Simulation summary

Task: estimate the LDA+U result for As at the O position (As_O) in rhombohedral ScCuO2 (As doping level: 3.85%).
Answer: net spin moment of the cell 1 μB and largest spin moment on one atom 0.294 μB